| Crystal | Symmetry | System | Functional | Remark | Result |
|---|---|---|---|---|---|
| Rb5O2F | Cmcm | - | r2SCAN+rVV10 | - | formation enthalpy -1.49 eV per atom |
| Al4 As4 Se1 Zn1 | R3m | - | r²SCAN | without LO-TO splitting | highest phonon wavenumber at q = 0 (without LO–TO splitting) 391 cm⁻¹ |
| Bi1 O2 | C2/c | Bi-site vacancy, site 4e at 0 0.23 0.25 | r2SCAN with HSE06 band edges | further charges may be stable | (2+/3+) level relative to the valence band maximum 0.96 eV; (2+/3+) level's depth below the conduction band minimum 1.39 eV; (+/2+) level relative to the valence band maximum 1.35 eV; (+/2+) level's depth below the conduction band minimum 0.99 eV; (3-/+) level relative to the valence band maximum 1.42 eV; (3-/+) level's depth below the conduction band minimum 0.93 eV |
| Ge1 O5 Ru1 Sr1 | C2/c | at 300 K | r²SCAN | - | 50% quantile of the κL-weighted phonon frequency distribution 57 cm⁻¹; 90% quantile of the κL-weighted phonon frequency distribution 204 cm⁻¹ |